Calculated properties

Within r²SCAN, Ti<sub>2</sub>Mo (space group Pnma) is found to have an energy above the hull (EAH) of 40 meV per atom, a cohesive energy (E<sub>coh</sub>) of 5.05 eV/atom, a DOS at E<sub>F</sub> of 1.13 per eV per atom, a band value of the electronic specific heat coefficient of 7.95 mJ/(mol K²) and a calculated density of 6.48 g/cm3.
Within r²SCAN, Mg<sub>4</sub>Pt<sub>2</sub>GaGe (space group P-6m2) is found to have an energy above the hull (EAH) of 0.0 meV per atom, a cohesive energy (E<sub>coh</sub>) of 3.79 eV/atom, a DOS at E<sub>F</sub> of 0.15 per eV per atom, a band value of the electronic specific heat coefficient of 2.80 mJ/(mol K²), a calculated density of 7.41 g/cm3 and a ΔE<sub>f</sub> with SOC of -0.665 eV/atom.
Within r²SCAN, Sc<sub>3</sub>Ag<sub>2</sub>Au (space group P4/mmm) is found to have an energy above the hull (EAH) of 34 meV per atom, a cohesive energy (E<sub>coh</sub>) of 4.01 eV/atom, a DOS at E<sub>F</sub> of 0.64 per eV per atom, a band value of the electronic specific heat coefficient of 9.12 mJ/(mol K²), a calculated density of 7.68 g/cm3 and a ΔE<sub>f</sub> with SOC of -0.484 eV/atom.
Ti<sub>3</sub>AuC (space group Pm-3m) was studied in r²SCAN, where its energy above the hull (EAH) equals 0.0 meV per atom, its cohesive energy (E<sub>coh</sub>) equals 5.74 eV/atom, its DOS at E<sub>F</sub> equals 0.38 per eV per atom, its band value of the electronic specific heat coefficient equals 4.45 mJ/(mol K²), its calculated density equals 8.11 g/cm3 and its ΔE<sub>f</sub> with SOC equals -0.743 eV/atom.
AgAu<sub>4</sub>Zn<sub>2</sub>Al (space group R-3m) was studied in r²SCAN, where its energy above the hull (EAH) equals 22 meV per atom, its cohesive energy (E<sub>coh</sub>) equals 3.11 eV/atom, its DOS at E<sub>F</sub> equals 0.24 per eV per atom, its band value of the electronic specific heat coefficient equals 4.56 mJ/(mol K²), its calculated density equals 13.46 g/cm3 and its ΔE<sub>f</sub> with SOC equals -0.232 eV/atom.
Within r²SCAN, Y2FeIr4P3 (space group P-4m2) is found to have an energy above the hull (EAH) of 35 meV per atom, a cohesive energy (E<sub>coh</sub>) of 6.17 eV/atom, a DOS at E<sub>F</sub> of 0.21 per eV per atom, a band value of the electronic specific heat coefficient of 4.9 mJ/(mol K²), a calculated density of 11.33 g/cm3 and a ΔE<sub>f</sub> with SOC of -1.001 eV/atom.
Within r²SCAN, BaIrO<sub>3</sub> (space group P6<sub>3</sub>/mmc) is found to have an energy above the hull (EAH) of 11 meV per atom, a cohesive energy (E<sub>coh</sub>) of 5.35 eV/atom, a DOS at E<sub>F</sub> of 0.47 per eV per atom, a band value of the electronic specific heat coefficient of 5.60 mJ/(mol K²), a calculated density of 8.58 g/cm3 and a ΔE<sub>f</sub> with SOC of -1.834 eV/atom. Experimentally, BaIrO3 (3C) has a Sommerfeld coefficient of 6.85 mJ/(mol K²) (low-temperature specific heat). Experimentally, BaIrO3 (9R, C2/m) has a density of 8.84 g/cm³ (crystallographic density).
Cu<sub>2</sub>Au<sub>13</sub> (space group P-1) was studied in r²SCAN, where its energy above the hull (EAH) equals 13 meV per atom, its cohesive energy (E<sub>coh</sub>) equals 3.49 eV/atom, its DOS at E<sub>F</sub> equals 0.26 per eV per atom, its band value of the electronic specific heat coefficient equals 9.3 mJ/(mol K²), its calculated density equals 17.68 g/cm3 and its ΔE<sub>f</sub> with SOC equals -0.010 eV/atom.